First-principles data

beta-Sr$_{2}$CrO$_{4}$(100) surface in Pna2$_{1}$, terminated by O (out of SrO) over Sr, SrO$_{2}$, Cr, O, O, Cr, SrO$_{2}$, O, Sr, SrO, SrO, O, Cr, O, O and CrO, from the bulk band edges | DFT-HSE06 | CBM depth below vacuum: 0.49 eV
MoRh3Al2 in P4/mmm, +0.75% uniaxial strain along [001] | DFT-PBEsol | theoretical bandgap: 0.00 eV
Al2 O7 Sb2 Sr1 in R$\bar{3}$ | DFT-r2SCAN | ΔH$_{f}$: -2.54 eV/atom
calcium lead uranium oxide (CaPb$_{2}$UO$_{6}$) in P2$_{1}$/c | DFT-r2SCAN | energy spacing of the two uppermost valence bands: 0.00 eV
zinc gallium oxide (ZnGa$_{2}$O$_{4}$) in Imma | r²SCAN+U | bulk modulus B: 205 GPa [measured: ZnGa2O4 (spinel, Fd-3m): bulk modulus = 233 GPa]
lithium calcium bismuth antimonide (Li$_{2}$Ca$_{2}$BiSb) in P$\bar{6}$m2 | r²SCAN+rVV10 | energy spacing of the two uppermost valence bands: 0.38 eV
As1 Li1 S4 Tl2 in Fddd | r²SCAN+rVV10 | convex hull distance ΔE$_{hull}$: 71 meV atom⁻¹ | energy of cohesion: 3.21 eV/atom | mass density: 4.96 g/cm^3 | formation enthalpy with spin-orbit coupling: -0.455 eV/atom
Mg2Cd3TeS4 in I-4m2, (100) surface | DFT-r2SCAN | surface energy σ: 0.46 J m⁻²
B2 N1 P1 in P$\bar{4}$m2, pressurized to 2 GPa | DD-RSH-CAM | theoretical E$_{g}$^dir: 2.231 eV
intermetallic Fe$_{4}$Pt$_{5}$Cu in P4/mmm | DFT-r2SCAN | unsigned on-site spin magnetic moment (Fe, w/ SOC): 3.30 μ_B | total m$_{s}$ (with SOC): 14.44 μB per formula unit
yttrium aluminum nitride (YAl$_{7}$N$_{8}$) in Cm, Mn-for-Y substitution, growth conditions giving the lowest defect formation energy | r²SCAN with HSE06 band edges (remark: Its formation energy is below zero at every Fermi level, so either the crystal takes up this defect in bulk, or a competing phase that would limit it isn't listed) | E$_{f}$(q = +2, E$_{F}$ = E$_{VBM}$): -4.23 eV | E$_{f}$(q = +1, E$_{F}$ = E$_{VBM}$): -2.96 eV | E$_{f}$(q = -1, E$_{F}$ = E$_{VBM}$): 1.52 eV
sodium magnesium fluoride (Na$_{2}$Mg$_{3}$F$_{8}$) in C2/m | DFT-r2SCAN | ΔH$_{f}$: -3.55 eV/atom
zirconium palladium aluminum antimonide (Zr$_{2}$Pd$_{2}$AlSb) in I$\bar{4}$2d, holes | r²SCAN+SOC (remark: The undoped crystal's own electrons and holes change the coefficient by 10 μV/K or more up to 10¹⁹ per cm³ at 600 K and up to 10²⁰ at 900 K, and the second set's often at heavier doping and lower temperature too. Those values, of which some even have their sign reversed, hang on the gap, and on giving electrons and holes the same relaxation time. HSE06 gives these bands a gap of 0.79 eV) | S (600 K, doping 1e+18 cm⁻³): 258 μV K⁻¹ | S (600 K, doping 1e+19 cm⁻³): 563 μV K⁻¹ | S (600 K, doping 1e+20 cm⁻³): 375 μV K⁻¹ | S (600 K, doping 1e+21 cm⁻³): 179 μV K⁻¹
intermetallic Fe$_{3}$CoPdCu in P3m1 | PET-OMat-S (machine-learned potential) | Voigt–Reuss–Hill shear modulus: 48.13 GPa | Young's modulus (Voigt–Reuss–Hill average): 131.6 GPa | C$_{11}$: 276.4 GPa | C$_{12}$: 126.7 GPa | C$_{13}$: 96.29 GPa | C$_{33}$: 289.3 GPa
C$_{17}$H$_{14}$O in P$\bar{1}$ | r²SCAN+rVV10 | convex hull distance ΔE$_{hull}$: 171 meV atom⁻¹ | energy of cohesion: 5.26 eV/atom | mass density: 1.33 g/cm^3
ordered In$_{0.5}$Al$_{0.5}$P$_{0.5}$As$_{0.5}$(100) surface in Pmn2$_{1}$, 8.2-Å-thick slab | PET-OMat-S (machine-learned potential) | surface energy σ: 0.64 J m⁻²
vanadium germanide (V$_{5}$Ge) in P$\bar{6}$2m | OFR2 (remark: doubtful: it includes the strain energy of another functional's geometry) | ΔH$_{f}$: 0.01 eV/atom
sodium thallium indium bromide (NaTlIn$_{2}$Br$_{4}$) in P2/m | r²SCAN+rVV10 | average volume per atom: 33.2 Å³ per atom
K1 O2 S1 U1 in P4mm | DFT-r2SCAN | per-atom electron population of the occupied K(3p) states: 6.0 | barycentre of the filled part of the K 3p band referenced to the valence band edge E$_{v}$: -12.70 eV | per-atom electron population of the occupied U(6d) states: 1.8 | barycentre of the filled part of the U 6d band referenced to the valence band edge E$_{v}$: -3.92 eV | per-atom electron population of the occupied U(5f) states: 2.6 | barycentre of the filled part of the U 5f band referenced to the valence band edge E$_{v}$: -1.66 eV
cadmium beryllium sulfide (Cd$_{4}$BeS$_{5}$) in I$\bar{4}$, Cd vacancy | r²SCAN with HSE06 band edges (remark: further charges may be stable) | zero-phonon line energy E$_{ZPL}$ for capture of an electron by the defect with charge -1: 1.33 eV | Franck–Condon shift for electron capture at charge -1: 0.52 eV | mean phonon energy ħω for electron capture at q = -1: 19 meV | Huang–Rhys factor (lower bound) for electron capture in the -1 charge state: 27.2 | classical activation energy for non-radiative electron capture by a centre of charge -1: 0.32 eV | emission peak energy for radiative electron capture in charge state -1: 0.81 eV
magnesium rhodium fluoride (MgRhF$_{6}$) in R$\bar{3}$, F vacancy migration, ion charge: -1, path: the easiest | HSE06 on a learned potential's paths | migration energy barrier: 0.66 eV
fcc tantalum metal | DFT (LDA) (remark: doubtful: the cell is unstable against strain in DFT) | C$_{11}$: 80.87 GPa | C$_{12}$: 274.7 GPa | C$_{44}$: 25.25 GPa
Ba2 O2 Sb2 Se3 in C2/m | r²SCAN+rVV10 | electron DOS mass m$_{de}$: 2.2 m0 | effective conduction band density of states (300 K): 8e+19 cm^-3 | gap to the next-higher conduction band: 0.62 eV | m$_{h}$*: 0.52 m0 | effective hole mass for density of states calculations: 0.76 m0 | effective valence band density of states (300 K): 1.7e+19 cm^-3
amorphous HfO$_{2}$ covered by AlRh | DFT-r2SCAN (remark: a learned potential made the glass; this method failed a lab check: effective work function on HfO₂) | EWF: 3.992 eV